strontium niobium oxide (SrNb₅O₁₃) (Pbcm) / r2SCAN / distance to the convex hull: 22 meV atom⁻¹ / cohesive energy (E_coh): 6.70 eV/atom / N(EF): 0.11 per eV per atom / bare electronic specific heat coefficient γ: 4.9 mJ/(mol K²) / ρ_calc: 5.06 g/cm^3
Pd6Cu3In (P21/m) / r2SCAN / distance to the convex hull: 38 meV atom⁻¹ / cohesive energy (E_coh): 4.11 eV/atom / N(EF): 0.30 per eV per atom / bare electronic specific heat coefficient γ: 7.0 mJ/(mol K²) / ρ_calc: 10.88 g/cm^3
Ta-Rh-Zn compound TaRh₄Zn₃ (P4/mmm) / r2SCAN / distance to the convex hull: 0.0 meV atom⁻¹ / cohesive energy (E_coh): 4.90 eV/atom / N(EF): 0.20 per eV per atom / bare electronic specific heat coefficient γ: 3.76 mJ/(mol K²) / ρ_calc: 11.8 g/cm^3 / ΔHf (incl. SOC): -0.637 eV/atom
strontium tantalum oxide (SrTaO₃) (Imma) / r2SCAN / distance to the convex hull: 73 meV atom⁻¹ / cohesive energy (E_coh): 6.78 eV/atom / N(EF): 0.22 per eV per atom / bare electronic specific heat coefficient γ: 2.60 mJ/(mol K²) / ρ_calc: 8.04 g/cm^3 / ΔHf (incl. SOC): -3.121 eV/atom
Nb-V-Al compound Nb₆VAl (Cmmm) / r2SCAN / distance to the convex hull: 68 meV atom⁻¹ / cohesive energy (E_coh): 5.94 eV/atom / N(EF): 0.94 per eV per atom / bare electronic specific heat coefficient γ: 17.68 mJ/(mol K²) / ρ_calc: 7.65 g/cm^3
La-Co-Au compound La₁₂Co₆Au (Im3̄) / r2SCAN / distance to the convex hull: 80 meV atom⁻¹ / cohesive energy (E_coh): 4.23 eV/atom / N(EF): 0.89 per eV per atom / bare electronic specific heat coefficient γ: 40.1 mJ/(mol K²) / ρ_calc: 7.15 g/cm^3 / ΔHf (incl. SOC): -0.075 eV/atom
Ru-Au-Zn compound Ru₂AuZn₉ (P4/mmm) / r2SCAN / distance to the convex hull: 30 meV atom⁻¹ / cohesive energy (E_coh): 2.59 eV/atom / N(EF): 0.34 per eV per atom / bare electronic specific heat coefficient γ: 9.6 mJ/(mol K²) / ρ_calc: 9.82 g/cm^3 / ΔHf (incl. SOC): -0.150 eV/atom
ScMnRuSi2 (I-4m2) / r2SCAN / distance to the convex hull: 18 meV atom⁻¹ / cohesive energy (E_coh): 5.32 eV/atom / N(EF): 0.31 per eV per atom / bare electronic specific heat coefficient γ: 3.70 mJ/(mol K²) / ρ_calc: 5.57 g/cm^3
Ti-Ir-Zn compound TiIr₆Zn₅ (Immm) / r2SCAN / distance to the convex hull: 39 meV atom⁻¹ / cohesive energy (E_coh): 4.98 eV/atom / N(EF): 0.35 per eV per atom / bare electronic specific heat coefficient γ: 10.1 mJ/(mol K²) / ρ_calc: 15.45 g/cm^3 / ΔHf (incl. SOC): -0.388 eV/atom
La-Pd-Sn compound La₃Pd₄Sn₇ (C2/m) / r2SCAN / distance to the convex hull: 31 meV atom⁻¹ / cohesive energy (E_coh): 4.42 eV/atom / N(EF): 0.49 per eV per atom / bare electronic specific heat coefficient γ: 16.2 mJ/(mol K²) / ρ_calc: 8.38 g/cm^3 / ΔHf (incl. SOC): -0.778 eV/atom
Rh₄GeSi₃ (Pm) / r2SCAN / distance to the convex hull: 10 meV atom⁻¹ / cohesive energy (E_coh): 5.72 eV/atom / N(EF): 0.32 per eV per atom / bare electronic specific heat coefficient γ: 6.00 mJ/(mol K²) / ρ_calc: 8.43 g/cm^3
Mg-Zn compound Mg₂Zn₅ (Ibam) / r2SCAN / distance to the convex hull: 73 meV atom⁻¹ / cohesive energy (E_coh): 1.61 eV/atom / N(EF): 0.25 per eV per atom / bare electronic specific heat coefficient γ: 4.06 mJ/(mol K²) / ρ_calc: 5.51 g/cm^3
Sr-In-Ga compound Sr₄InGa₃ (Pmm2) / r2SCAN / distance to the convex hull: 35 meV atom⁻¹ / cohesive energy (E_coh): 2.74 eV/atom / N(EF): 0.72 per eV per atom / bare electronic specific heat coefficient γ: 13.52 mJ/(mol K²) / ρ_calc: 4.29 g/cm^3
nickel aluminum silicide (Ni₂Al₂Si) (Pmmn) / r2SCAN / distance to the convex hull: 57 meV atom⁻¹ / cohesive energy (E_coh): 4.78 eV/atom / N(EF): 0.30 per eV per atom / bare electronic specific heat coefficient γ: 3.50 mJ/(mol K²) / ρ_calc: 5.09 g/cm^3
Mn-Ni-Ir compound MnNi₂Ir₆ (P1̄) / r2SCAN / distance to the convex hull: 43 meV atom⁻¹ / cohesive energy (E_coh): 6.22 eV/atom / N(EF): 0.88 per eV per atom / bare electronic specific heat coefficient γ: 18.63 mJ/(mol K²) / ρ_calc: 18.31 g/cm^3 / ΔHf (incl. SOC): -0.091 eV/atom
Pt-Ag-Zn compound Pt₃AgZn₆ (P2₁/m) / r2SCAN / distance to the convex hull: 67 meV atom⁻¹ / cohesive energy (E_coh): 3.27 eV/atom / N(EF): 0.29 per eV per atom / bare electronic specific heat coefficient γ: 6.7 mJ/(mol K²) / ρ_calc: 12.49 g/cm^3 / ΔHf (incl. SOC): -0.372 eV/atom
Mg-Cu-Ga compound Mg₈CuGa₂ (C2/m) / r2SCAN / distance to the convex hull: 45 meV atom⁻¹ / cohesive energy (E_coh): 2.19 eV/atom / N(EF): 0.32 per eV per atom / bare electronic specific heat coefficient γ: 8.4 mJ/(mol K²) / ρ_calc: 3.04 g/cm^3
titanium zinc oxide (Ti₂ZnO) (Cmcm) / r2SCAN / distance to the convex hull: 97 meV atom⁻¹ / cohesive energy (E_coh): 4.89 eV/atom / N(EF): 0.50 per eV per atom / bare electronic specific heat coefficient γ: 4.68 mJ/(mol K²) / ρ_calc: 5.88 g/cm^3
Ag-In-Al compound Ag₈In₂Al (C2/m) / r2SCAN / distance to the convex hull: 38 meV atom⁻¹ / cohesive energy (E_coh): 2.87 eV/atom / N(EF): 0.25 per eV per atom / bare electronic specific heat coefficient γ: 6.6 mJ/(mol K²) / ρ_calc: 9.15 g/cm^3
ZrPt5Al (P4/mmm) / r2SCAN / distance to the convex hull: 13 meV atom⁻¹ / cohesive energy (E_coh): 6.40 eV/atom / N(EF): 0.27 per eV per atom / bare electronic specific heat coefficient γ: 4.41 mJ/(mol K²) / ρ_calc: 15.97 g/cm^3 / ΔHf (incl. SOC): -0.972 eV/atom
magnesium palladium telluride (MgPd₄Te) (Amm2) / r2SCAN / distance to the convex hull: 85 meV atom⁻¹ / cohesive energy (E_coh): 3.82 eV/atom / N(EF): 0.38 per eV per atom / bare electronic specific heat coefficient γ: 5.34 mJ/(mol K²) / ρ_calc: 9.74 g/cm^3 / ΔHf (incl. SOC): -0.409 eV/atom
Sr-Au-Zn-Al compound SrAuZn₂Al (Imm2) / r2SCAN / distance to the convex hull: 31 meV atom⁻¹ / cohesive energy (E_coh): 2.81 eV/atom / N(EF): 0.49 per eV per atom / bare electronic specific heat coefficient γ: 5.80 mJ/(mol K²) / ρ_calc: 7.07 g/cm^3 / ΔHf (incl. SOC): -0.467 eV/atom
Pd8AuAl2 (C2/m) / r2SCAN / distance to the convex hull: 0.0 meV atom⁻¹ / cohesive energy (E_coh): 4.45 eV/atom / N(EF): 0.42 per eV per atom / bare electronic specific heat coefficient γ: 10.8 mJ/(mol K²) / ρ_calc: 11.18 g/cm^3 / ΔHf (incl. SOC): -0.501 eV/atom
CaSc2Ru (P4/mmm) / r2SCAN / distance to the convex hull: 84 meV atom⁻¹ / cohesive energy (E_coh): 4.40 eV/atom / N(EF): 0.54 per eV per atom / bare electronic specific heat coefficient γ: 5.08 mJ/(mol K²) / ρ_calc: 3.98 g/cm^3